First-principles data

* LiMoAsS (R3m): r2SCAN+rVV10 unit cell volume (hexagonal axes, Z = 3) 192.4 Å³
* TaRu₃ (Pm-3m): r²SCAN cell volume (4 atoms) 58.28 Å³, volume per atom 14.57 Å³
* PbSiC₂ (P-4m2): GGA-PBE unit cell volume 56.37 Å³, number of formula units Z 1, volume per atom 14.09 Å³
* DyAgO₂ (R-3m): r²SCAN unit-cell volume (hexagonal axes, Z = 3) 197.5 Å³
* TiV₂Ga₃ (Cmmm): GGA-PBEsol unit cell volume (12 atoms) 167.9 Å³, volume per atom 13.99 Å³
* MgHf₂O₅ (Cmcm): r²SCAN unit cell volume (32 atoms) 418.8 Å³
* ordered Ga₀.₇₅Al₀.₂₅Sb (Amm2): GGA-PBEsol volume of the conventional unit cell (16 atoms) 458.9 Å³
* PdCuIn4 (I422): r²SCAN unit cell volume 238.7 Å³, number of formula units Z 2, volume per atom 19.89 Å³
* Cu5ZnSb (P4/mmm): r²SCAN cell volume 99.33 Å³, number of formula units Z 1
* Nb3Al3C (Fd-3m): r²SCAN unit cell volume (Z = 16) 1641 Å³
* CuTeSe₃ (P-1): r2SCAN+rVV10 cell volume V 271.2 Å³, number of atoms in the cell 10
* famatinite Cu₃SbS₄ (I-42m): r2SCAN+D4 cell volume V (16 atoms) 305.5 Å³
* AlB2-type ScB₂: r²SCAN unit-cell volume (3 atoms) 30.30 Å³
* Mo₂PtNi (I4/mmm): GGA-PBEsol unit cell volume 111.0 Å³, number of atoms in the cell 8
* ScHgGaO₄ (R3m): SevenNet-0 (machine-learned potential) unit cell volume (hexagonal axes) 273.2 Å³, number of formula units Z 3
* CaTiN2 (Pmmn): r²SCAN cell volume V (8 atoms) 106.8 Å³
* Tl₃SbS₄ (I-43m): HSEsol volume of the conventional unit cell (16 atoms) 448.5 Å³, volume per atom 28.03 Å³
* GeSi₂ (I-4m2): GGA-PBEsol unit cell volume 251.9 Å³, number of formula units Z 4
* Sb₂AlP₂As (P3m1): GGA-PBE unit-cell volume (Z = 1) 183.7 Å³, volume per atom 30.61 Å³
* TaPt₃ (P-6m2): GGA-PBEsol unit cell volume 62.36 Å³, number of formula units Z 1
* Mg₆P₂SbAs (C2/m): GGA-PBEsol unit cell volume (20 atoms) 467.4 Å³
* wadsleyite (Mg₂SiO₄): rigid-ion Morse (force field) cell volume V 553.3 Å³, number of atoms in the cell 56, volume per atom 9.880 Å³
* Ca2YNbO6 (Pc): r²SCAN cell volume (Z = 2) 260.8 Å³
* magnesioferrite (MgFe₂O₄): HSE cell volume 603.1 Å³, number of atoms in the cell 56
* NpIr₂Ge₂ (I4/mmm): r²SCAN volume of the conventional unit cell (10 atoms) 180.5 Å³, volume per atom 18.05 Å³
* ordered InP₀.₅As₀.₅ (Pmn2₁): MACE-MPA-0+D3(BJ) (machine-learned potential) conventional cell volume (8 atoms) 217.7 Å³
* CsRbPb2Br6 (Pmn21): MACE-MPA-0 (machine-learned potential) volume of the unit cell 792.3 Å³, number of formula units Z 2
* C20H12Br2N4O4 (Cc): SevenNet-l3i5+D3(BJ) (machine-learned potential) cell volume 1797 Å³, number of atoms in the cell 168
* Na3Sr2NpO6 (C2/m): r²SCAN unit cell volume (24 atoms) 364.3 Å³
* BaYZn₂Ge₂ (P-3m1): r²SCAN conventional cell volume 141.8 Å³, number of atoms in the cell 6
* Li₇Sn₂ (Cmmm): rev-vdW-DF2 unit-cell volume 644.5 Å³, number of atoms in the cell 36
* Ta3Nb2W5 (P2/m): GGA-PBEsol volume of the unit cell 164.7 Å³, number of formula units Z 1